Calculations on tetragonal BaWO₄(001) on tetragonal Ba₂SnO₄(001) with r²SCAN+rVV10 yield an ideal work of separation of 0.70 J/m^2, a minimum distance across the interface d_min of 2.64 Å and an interface dipole of 1.35 eV.
Calculations on Fm-3m Co(111) on Fm-3m Au(111) with r²SCAN+rVV10 yield an ideal work of separation of 3.06 J/m^2, a minimum distance across the interface d_min of 2.51 Å and a contact potential difference V_CPD of -0.170 eV.
With r²SCAN+rVV10, we obtain for CsCl-type PrCd(100) on tetragonal K₂MgH₄(001), fit 2 (remark: this method failed a lab check: work of separation) an ideal work of separation of 0.724 J/m^2.
Calculations on cubic Co₂MnSi(110) on L21 Co₂MnGe(110) with r²SCAN+rVV10 yield an ideal work of separation of 5.10 J/m^2, a minimum distance across the interface d_min of 2.40 Å and a contact potential difference V_CPD of 0.0636 eV.
With r²SCAN+rVV10, we obtain for orthorhombic V₃B₄(001) on cubic SrTiO₃(100) (remark: this method failed a lab check: work of separation) an ideal work of separation of 2.61 J/m^2.
Calculations on cubic Mg₂Ge(111) on chalcopyrite-type CuPN₂(100) with r²SCAN+rVV10 yield an ideal work of separation of 2.67 J/m^2, a minimum distance across the interface d_min of 2.00 Å and an interface dipole of -1.98 eV.
With r²SCAN+rVV10, we obtain for hexagonal Zn(0001) on cubic YP(100) an ideal work of separation of 0.968 J/m^2, a minimum distance across the interface d_min of 2.45 Å and a contact potential difference V_CPD of 0.309 eV.
With r²SCAN+rVV10, we obtain for cubic NiAl(110) on tetragonal Sr₂TiO₄(001) (remark: this method failed a lab check: work of separation) an ideal work of separation of 1.09 J/m^2.
With r²SCAN+rVV10, we obtain for body-centered tetragonal In(101) on orthorhombic Cu₃Sn(021), fit 3 an ideal work of separation of 1.41 J/m^2, a minimum distance across the interface d_min of 2.64 Å and a contact potential difference V_CPD of -0.525 eV.
With r²SCAN+rVV10, we obtain for orthorhombic Pb₃O₄(100) on monoclinic MgMoO₄(010) an ideal work of separation of 0.43 J/m^2, a minimum distance across the interface d_min of 2.08 Å and an interface dipole of -0.20 eV.
Calculations on cubic MgS(100) on zinc-blende ZnTe(110) with r²SCAN+rVV10 yield an ideal work of separation of 0.230 J/m^2, a minimum distance across the interface d_min of 3.35 Å and an interface dipole of 0.126 eV.
With r²SCAN+rVV10, we obtain for TiSi₂(021) [Cmcm] on rhombohedral Ca₂AsI(0001) (remark: this method failed a lab check: work of separation) an ideal work of separation of 0.154 J/m^2.
Calculations on cubic BaO(100) on perovskite CaSnO₃(010) with r²SCAN+rVV10 yield an ideal work of separation of 2.79 J/m^2, a minimum distance across the interface d_min of 2.12 Å and an interface dipole of -2.76 eV.
Calculations on rock salt-type LiCl(001) covered by Pd(001) with r²SCAN+rVV10 (remark: this method failed a lab check: a work of adhesion's change between two substrates) yield an ideal work of separation of 0.65 J/m^2, an adhesion energy W_ad (capped at twice the metal's surface energy) of 0.65 J/m^2 and an angle of contact of 134 degrees.
With r²SCAN+rVV10, we obtain for zinc-blende ZnTe(110) on cubic CdS(110) an ideal work of separation of 1.06 J/m^2, a minimum distance across the interface d_min of 2.32 Å and an interface dipole of -0.0653 eV.
With r²SCAN+rVV10, we obtain for β-MoTe₂(001) on tetragonal CrO₂(110) an ideal work of separation of 0.726 J/m^2, a minimum distance across the interface d_min of 1.99 Å and a contact potential difference V_CPD of -1.29 eV.
With r²SCAN+rVV10, we obtain for cubic RuAl(110) on orthorhombic GdAlO₃(100) (remark: this method failed a lab check: work of separation) an ideal work of separation of 1.70 J/m^2.
Calculations on cubic SrTiO₃(100) on rhombohedral Al₄C₃(0001) with r²SCAN+rVV10 yield an ideal work of separation of 1.79 J/m^2, a minimum distance across the interface d_min of 1.89 Å and an interface dipole of 0.04 eV.
Calculations on P21/c NdS2(010) on Pm-3m BaSnO3(100), fit 2 with r²SCAN+rVV10 yield an ideal work of separation of 1.16 J/m^2, a minimum distance across the interface d_min of 2.36 Å and an interface dipole of 0.424 eV.
With r²SCAN+rVV10, we obtain for WC-type MoP(0001) on trigonal V₆C₅(0001) an ideal work of separation of 5.92 J/m^2, a minimum distance across the interface d_min of 2.08 Å and a contact potential difference V_CPD of -1.33 eV.
Calculations on Al(111) on YF3(001) (β-YF3 structure) with r²SCAN+rVV10 (remark: this method failed a lab check: a work of adhesion's change between two substrates) yield an ideal work of separation of 0.57 J/m^2, an adhesion energy W_ad (capped at twice the metal's surface energy) of 0.57 J/m^2 and an angle of contact of 117 degrees.
Calculations on Pnma SrTa2O6(101) on P21/c Ba2TiO4(001) with r²SCAN+rVV10 yield an ideal work of separation of 1.83 J/m^2, a minimum distance across the interface d_min of 2.03 Å and an interface dipole of 1.72 eV.
With r²SCAN+rVV10, we obtain for fcc Au(111) on cubic HfB₁₂(111) an ideal work of separation of 2.84 J/m^2, a minimum distance across the interface d_min of 2.16 Å and a contact potential difference V_CPD of -0.105 eV.
Calculations on hexagonal WC(10-10) on monoclinic ZrO₂(110) with r²SCAN+rVV10 (remark: this method failed a lab check: work of separation) yield an ideal work of separation of 1.34 J/m^2.
Calculations on tetragonal CoPt(101) on hexagonal BeO(10-10) with r²SCAN+rVV10 (remark: this method failed a lab check: work of separation) yield an ideal work of separation of 1.79 J/m^2.
With r²SCAN+rVV10, we obtain for orthorhombic Ba₂PdF₆(100) on orthorhombic BaTiO₃(100) an ideal work of separation of 1.56 J/m^2, a minimum distance across the interface d_min of 1.94 Å and an interface dipole of -0.47 eV.
With r²SCAN+rVV10, we obtain for hexagonal YB₂(10-11) on rhombohedral TiNb₃O₆(11-20) (remark: this method failed a lab check: work of separation) an ideal work of separation of 1.52 J/m^2.
Calculations on rhombohedral ZnPdF₆(01-12) on rhombohedral IrF₃(01-12) with r²SCAN+rVV10 yield an ideal work of separation of 1.89 J/m^2, a minimum distance across the interface d_min of 1.97 Å and an interface dipole of 0.338 eV.
With r²SCAN+rVV10, we obtain for cubic AlAs(110) on perovskite KMgH₃(110) an ideal work of separation of 1.25 J/m^2, a minimum distance across the interface d_min of 1.69 Å and an interface dipole of 1.46 eV.
Calculations on rhombohedral Al₂O₃(01-12) on cubic BAs(110) with r²SCAN+rVV10 yield an ideal work of separation of 1.10 J/m^2, a minimum distance across the interface d_min of 1.50 Å and an interface dipole of -1.75 eV.
Calculations on orthorhombic BaB₂Se₆(001) on hexagonal Si₃N₄(10-10) with r²SCAN+rVV10 yield an ideal work of separation of 0.62 J/m^2, a minimum distance across the interface d_min of 2.42 Å and an interface dipole of -0.62 eV.
With r²SCAN+rVV10, we obtain for R-3c Al2O3(0001) on P-3m1 MgCl2(0001) an ideal work of separation of 0.295 J/m^2, a minimum distance across the interface d_min of 2.72 Å and an interface dipole of 0.663 eV.